{"compound": "Nb₆MoMn intermetallic", "space_group": "I4/mmm, no. 139", "method": "r²SCAN", "energy above hull [meV/atom]": 45, "cohesive energy [eV/atom]": 5.93, "states at Fermi level [per eV per atom]": 0.95, "unenhanced Sommerfeld coefficient [mJ/(mol K²)]": 17.84, "density [g/cm³]": 8.63}
{"compound": "ZrAgSn₂ intermetallic", "space_group": "P4/nmm, no. 129", "method": "r²SCAN", "energy above hull [meV/atom]": 18, "cohesive energy [eV/atom]": 4.08, "states at Fermi level [per eV per atom]": 0.47, "unenhanced Sommerfeld coefficient [mJ/(mol K²)]": 4.44, "density [g/cm³]": 8.40, "formation energy with spin-orbit coupling [eV/atom]": -0.308}
{"compound": "Ba₂LuFeO₆ (barium lutetium iron oxide)", "space_group": "Fm3̄m, no. 225", "method": "r²SCAN+U", "vibrational entropy (50 K) [J/(mol K)]": 16, "vibrational entropy (100 K) [J/(mol K)]": 62, "vibrational entropy (200 K) [J/(mol K)]": 156, "vibrational entropy (298 K) [J/(mol K)]": 232, "vibrational entropy (600 K) [J/(mol K)]": 389, "vibrational entropy (1000 K) [J/(mol K)]": 512}
{"compound": "Bi₆WO₁₂ (bismuth tungsten oxide)", "space_group": "R3̄, no. 148", "method": "r²SCAN+rVV10, quasi-harmonic to first order, at constant pressure, with the electrons' part, if any", "heat capacity at constant pressure at 300 K by r2SCAN [J/(mol K)]": 401}
{"compound": "CuAlTiS₄ (copper aluminum titanium sulfide)", "space_group": "Imma, no. 74", "method": "r²SCAN", "energy above hull [meV/atom]": 10, "cohesive energy [eV/atom]": 4.61, "states at Fermi level [per eV per atom]": 0.04, "unenhanced Sommerfeld coefficient [mJ/(mol K²)]": 0.56, "density [g/cm³]": 3.58}
{"compound": "PtNi", "space_group": "R-3m", "system": "+1% biaxial strain in the (11-20) plane, other dimensions held", "method": "PBEsol+DMFT", "electronic heat capacity coefficient γ [mJ/(mol K²)]": 25.70, "lab value": "unstrained Pt0.5Ni0.5 (alloy, disordered fcc, Fm-3m): Sommerfeld coefficient 12.81 mJ/(mol K²) (polycrystal, disordered, low-temperature specific heat)"}
{"compound": "Mo₂Te₃Se", "space_group": "P3m1, no. 156", "method": "r²SCAN+rVV10", "isochoric heat capacity (50 K) [J/(mol K)]": 42.6, "isochoric heat capacity (100 K) [J/(mol K)]": 93.6, "isochoric heat capacity (200 K) [J/(mol K)]": 130.8, "isochoric heat capacity (298 K) [J/(mol K)]": 140.4, "isochoric heat capacity (600 K) [J/(mol K)]": 147.0, "isochoric heat capacity (1000 K) [J/(mol K)]": 148.8}
{"compound": "ErV₂Al₂₀ intermetallic", "space_group": "Fd3̄m, no. 227", "method": "r²SCAN", "isochoric heat capacity (50 K) [J/(mol K)]": 76, "isochoric heat capacity (100 K) [J/(mol K)]": 251, "isochoric heat capacity (200 K) [J/(mol K)]": 442, "isochoric heat capacity (298 K) [J/(mol K)]": 506, "isochoric heat capacity (600 K) [J/(mol K)]": 557, "isochoric heat capacity (1000 K) [J/(mol K)]": 568}
{"compound": "CaFeAuSi₂ (calcium iron gold silicide)", "space_group": "I4̄m2, no. 119", "method": "PBEsol+DMFT", "remark": "not the ground state", "electronic heat capacity coefficient γ [mJ/(mol K²)]": 21.245}
{"compound": "Zr2Fe3Si4", "space_group": "Cmce", "method": "r²SCAN", "energy above hull [meV/atom]": 45, "cohesive energy [eV/atom]": 5.45, "states at Fermi level [per eV per atom]": 0.42, "unenhanced Sommerfeld coefficient [mJ/(mol K²)]": 8.82, "density [g/cm³]": 6.17}
{"compound": "Sc₅GeBi₂", "space_group": "Pnma, no. 62", "method": "r²SCAN", "energy above hull [meV/atom]": 0.0, "cohesive energy [eV/atom]": 4.36, "states at Fermi level [per eV per atom]": 0.71, "unenhanced Sommerfeld coefficient [mJ/(mol K²)]": 13.44, "density [g/cm³]": 6.40, "formation energy with spin-orbit coupling [eV/atom]": -0.769}
{"compound": "Ca2GaSbSe5", "space_group": "Cmc21", "method": "r²SCAN+rVV10", "isochoric heat capacity (50 K) [J/(mol K)]": 89.1, "isochoric heat capacity (100 K) [J/(mol K)]": 163.8, "isochoric heat capacity (200 K) [J/(mol K)]": 205.2, "isochoric heat capacity (298 K) [J/(mol K)]": 215.1, "isochoric heat capacity (600 K) [J/(mol K)]": 222.3, "isochoric heat capacity (1000 K) [J/(mol K)]": 224.1}
{"compound": "Zn₃Ga₅ intermetallic", "space_group": "R3̄m, no. 166", "method": "r²SCAN", "energy above hull [meV/atom]": 91, "cohesive energy [eV/atom]": 2.24, "states at Fermi level [per eV per atom]": 0.27, "unenhanced Sommerfeld coefficient [mJ/(mol K²)]": 5.04, "density [g/cm³]": 6.78}
{"compound": "Mg₃CuAg₂ intermetallic", "space_group": "P4/mmm, no. 123", "method": "r²SCAN", "energy above hull [meV/atom]": 21, "cohesive energy [eV/atom]": 2.62, "states at Fermi level [per eV per atom]": 0.26, "unenhanced Sommerfeld coefficient [mJ/(mol K²)]": 3.72, "density [g/cm³]": 5.70}
{"compound": "double perovskite Ba₂NiMoO₆", "method": "r²SCAN+U", "isochoric heat capacity (50 K) [J/(mol K)]": 36, "isochoric heat capacity (100 K) [J/(mol K)]": 94, "isochoric heat capacity (200 K) [J/(mol K)]": 167, "isochoric heat capacity (298 K) [J/(mol K)]": 201, "isochoric heat capacity (600 K) [J/(mol K)]": 235, "isochoric heat capacity (1000 K) [J/(mol K)]": 244}
{"compound": "Ca₂PtPd intermetallic", "space_group": "Fm3̄m, no. 225", "method": "PBEsol", "lowest optical phonon at the zone centre (negative if imaginary) [cm⁻¹]": 70.91, "mean linear thermal expansion coefficient at 300 K [10⁻⁶/K]": 16.35, "mean Grüneisen parameter at 300 K": 1.825, "heat capacity at constant pressure at 300 K [J/(mol K)]": 99.28, "entropy at 298.15 K [J/(mol K)]": 168.40}